Simulation summary

Compound & Functional & Unit cell volume (4 atoms) [Å³] \\
\hline
L12 HoAl$_3$ & r²SCAN & 75.08 \\